Computed values

Within r2SCAN meta-GGA, Nb$_{7}$Mo$_{5}$ [Cmmm, No. 65] is found to have an energy of formation of -0.08 eV/atom.
Within r²SCAN+U, CsCoPO4 [P21/c] is found to have a nearest neighbours (P–O) of 1.52 Å, a nearest neighbours (Co–O) of 1.94 Å and a nearest neighbours (Cs–O) of 3.03 Å.
Within r2SCAN meta-GGA, ZrTi$_{5}$ [C2/c, No. 15] is found to have a mean Bader charge (Ti) of 0.08 e.
Within r²SCAN+U, cubic potassium manganese trifluoride(110) (terminated by half a layer of F over KMnF) is found to have a moment within spheres of topmost atoms (Mn) of 4.05 μB.
Within r2SCAN meta-GGA, a single tungsten impurity atom in NiPd$_{2}$Te$_{2}$ [Ibam, No. 72] (remark: it replaces Pd) is found to have a heat of solution at saturation of 1.50 eV and a change of volume of 0.1 Å³ per solute atom.
Within r²SCAN+U, MnGa$_{2}$TeO$_{8}$ [Cmmm, No. 65] (at T = 600 K) is found to have a cubic forces at classical thermal displacements percent of harmonic of 17, a four phonon percent of heat carrying phonons scattering of 14 and a tunnelling percent of conductivity of 5.
B$_{14}$Se$_{5}$ [Cm, No. 8] was studied in r²SCAN+rVV10, where its net moment equals 0.00 μB/atom.
V3TeI4Br3 [P1] was studied in HSE06 hybrid DFT, where its calculated least direct gap equals 1.58 eV and its calculated band gap with spin-orbit coupling equals 1.32 eV.
Within r²SCAN+rVV10, I4/mmm Hf3Te2(001) on Fm-3m PbSe(110) is found to have a shortest distance across of 3.47 Å.
Within r²SCAN+U, Sr$_{6}$BiFe(BO$_{3}$)$_{6}$ [R$\bar{3}$, No. 148] (at T = 300 K) is found to have a frequency below which heat is carried (50%) of 48 cm-1 and a frequency below which heat is carried (90%) of 176 cm-1.
Within SCAN, CdGa$_{4}$As$_{4}$S [R3m, No. 160] (cell parameters taken from ZnGa$_{4}$As$_{4}$S) is found to have a calculated band gap of 0.97 eV.
LiSrBi [Pnma, No. 62] was studied in r²SCAN+rVV10, where its mean on site force constant (Li) equals 34 N/m, its mean on site force constant (Sr) equals 57 N/m and its mean on site force constant (Bi) equals 67 N/m.
Within HSE06 hybrid DFT, B on Al's site next to Hf on Al's site in wurtzite AlN [P63mc] is found to have a net spin moment (charge +2) of 1 μB, a net spin moment (charge +1) of 0 μB and a net spin moment (charge 0) of 1 μB.
BaTaS$_{3}$ [P6$_{3}$/mmc, No. 194] was studied in r2SCAN meta-GGA, where its density equals 5.82 g/cm³. In the lab, it shows a density of 5.8 g/cm³ (hexagonal, BaVS3 type).
InAl$_{3}$N$_{3}$As [Pm, No. 6] was studied in DFT (PBEsol), where its bulk modulus equals 132 GPa.
Within r²SCAN+U, Cu$_{3}$ZnCr$_{4}$O$_{12}$ [Im$\bar{3}$, No. 204] is found to have a field gradient's asymmetry (Cr) of 0.00, a quadrupole coupling size (Cr) of 0.267 MHz, a highest NQR line (Cr) of 0.134 MHz, a field gradient Vzz (O) of -7.15 ×10²¹ V/m², a field gradient's asymmetry (O) of 0.84 and a quadrupole coupling size (O) of 4.43 MHz.
Within r²SCAN+rVV10, C$_{13}$H$_{13}$NO$_{3}$S [P2$_{1}$, No. 4] is found to have an energy above hull of 233 meV/atom, a cohesive energy of 4.92 eV/atom and a density of 1.47 g/cm³.
LaMgBi$_{2}$ [P4/nmm, No. 129] was studied in r²SCAN+rVV10, where its log moment slope with log volume equals 0.33 and its hydrostatic bulk modulus equals 49.9 GPa.
Ba$_{2}$YPoO$_{6}$ [R$\bar{3}$, No. 148] was studied in r2SCAN meta-GGA, where its magnetisation equals 0.054 T and its spin polarisation at Fermi level equals 15 %.
Within r²SCAN+rVV10, La$_{5}$SbTe$_{5}$ [C2/m, No. 12] is found to have an elastic constant (C11) of 86.4 GPa, an elastic constant (C12) of 12.7 GPa, an elastic constant (C13) of 31.8 GPa, an elastic constant (C22) of 132 GPa, an elastic constant (C23) of 13.4 GPa and an elastic constant (C33) of 89.3 GPa.
Within DFT (PBEsol), Sr3Cu9Al2 [C2/m] is found to have a density of states within about 0.4 eV of the Fermi level of 0.446 states/eV per atom.
Within r²SCAN + SOC, Y$_{2}$MnAlC [P4/mmm, No. 123] is found to have a magnetic anisotropy constant of -0.32 MJ/m³ and a magnetic anisotropy energy of -0.19 meV per magnetic atom.
Within r2SCAN meta-GGA, BaCa2V2O8 [R-3] is found to have a nearest neighbours (V–O) of 1.69 Å, a nearest neighbours (Ca–O) of 2.37 Å and a nearest neighbours (Ba–O) of 2.72 Å.
Ag$_{2}$HgGeTe$_{4}$(100) [I$\bar{4}$2m, No. 121] (film thickness 15.8 Å) was studied in DFT (PBEsol), where its surface ionization energy equals 5.37 eV.
Fr2KTaTe4 [I-42m] was studied in r²SCAN+rVV10 shifted to the HSE06 gap, where its calculated onset above band gap equals 0.02 eV, its onset of direct absorption at 10 per μm equals 2.56 eV, its direct absorption at 589 nm equals 0.00 per μm and its efficiency of an ideal solar cell 0.5 μm thick by direct absorption equals 19.7 %.
Zn$_{2}$SiO$_{5}$(010) [Imm2, No. 44] (terminated by 2 O over 2 Zn, from the bulk band edges) was studied in HSE06 hybrid DFT, where its surface ionization energy equals 8.23 eV.
Within r2SCAN meta-GGA, RbBe$_{2}$B$_{2}$O$_{4}$(BO$_{3}$) [Pmn2$_{1}$, No. 31] is found to have an electron Frohlich coupling of 3.23, an electron polaron binding of 202 meV, an electron polaron mass of 1.3 m_e and a mean longitudinal polar phonon of 60 meV.
Fe$_{3}$CoPt$_{4}$Ni$_{6}$ [Pm, No. 6] was studied in r2SCAN meta-GGA, where its density of states within about 0.4 eV of the Fermi level equals 0.867 states/eV per atom, its spin polarisation near the Fermi level equals -64.76 % and its largest spin moment on one atom equals 3.121 μB.
Within r²SCAN with HSE06 band edges, a film of Pt$_{2}$Sn$_{3}$ on SiGe(110) (remark: this method failed its lab check) is found to have an electron barrier of 0.85 eV and a hole barrier of 0.18 eV.
CrBr2 [C2/m] (at 300 K) was studied in r²SCAN+U+rVV10, where its lattice thermal conductivity (a) equals 1.9 W/(m K), its lattice thermal conductivity (b) equals 8.8 W/(m K) and its lattice thermal conductivity (c) equals 0.70 W/(m K).
Within r²SCAN shifted to the HSE06 gap, Pr2ZrS5 [Pnma] is found to have a refractive index at long wavelengths of 2.80, an electronic permittivity of 7.86, a refractive index at 589 nm of 3.07, a birefringence at long wavelengths of 0.096, a birefringence at 589 nm of 0.160 and an onset of direct absorption at 1 per μm of 2.40 eV.
Within r²SCAN with HSE06 band edges, the S$_{F}$ defect in hexagonal tungsten bronze-type aluminum trifluoride (site multiplicity 16, Wyckoff letter h, frac. coords 0.18 0.11 0.53) (remark: further charges may be stable) is found to have a transition level above valence band (0/-1) of 6.47 eV and a transition level below conduction band (0/-1) of 3.79 eV.